{"compound": "Nb9Pd", "space_group": "Cmmm", "method": "r²SCAN+rVV10", "magnetic moment [μB/formula unit]": 0.00}
{"compound": "CrAlB", "space_group": "Cmcm", "method": "r2SCAN meta-GGA", "magnetic moment [μB/formula unit]": 0.00}
{"compound": "Heusler DyPd2In", "method": "GAM", "remark": "other calculations of this phase find no net moment", "magnetic moment [μB/formula unit]": 4.61}
{"compound": "CaTa2O6", "space_group": "Pbcn", "method": "r2SCAN meta-GGA", "magnetic moment [μB/formula unit]": 0.00}
{"compound": "K2InBi", "space_group": "C2/c", "method": "r2SCAN meta-GGA", "magnetic moment [μB/formula unit]": 0.00}
{"compound": "NbVAs2", "space_group": "P2_1/m", "method": "r2SCAN meta-GGA", "magnetic moment [μB/formula unit]": 0.00}
{"compound": "Rb3Mg2Cl7", "space_group": "I4/mmm", "method": "r²SCAN+rVV10", "magnetic moment [μB/formula unit]": 0.00}
{"compound": "Ba2NF", "space_group": "Pmmn", "method": "r2SCAN meta-GGA", "magnetic moment [μB/formula unit]": 0.00}
{"compound": "Cs2RhBr4F2", "space_group": "I4/mmm", "method": "r²SCAN+rVV10", "magnetic moment [μB/formula unit]": 1.00}
{"compound": "Bi3MnGe2O11", "space_group": "Pnnn", "method": "r2SCAN meta-GGA", "magnetic moment [μB/formula unit]": 0.00}
{"compound": "MoAu2", "space_group": "P6/mmm", "method": "rMGGAC", "remark": "other calculations of this phase find no net moment", "magnetic moment [μB/formula unit]": 0.93}
{"compound": "Ta2WMo2O14", "space_group": "C2/m", "method": "r²SCAN+rVV10", "magnetic moment [μB/formula unit]": 0.00}
{"compound": "GeTe2", "space_group": "I-42d", "method": "r²SCAN+rVV10", "magnetic moment [μB/formula unit]": 0.00}
{"compound": "CoMnF6", "space_group": "P21/c", "method": "r²SCAN+U", "magnetic moment [μB/formula unit]": 6.0}
{"compound": "Cr3VTe8", "space_group": "P-1", "method": "r²SCAN+rVV10", "magnetic moment [μB/formula unit]": 8.80}
{"compound": "AuCrC2O6", "space_group": "R-3", "method": "WC", "remark": "another spin order may be lower", "magnetic moment [μB/formula unit]": 3.0}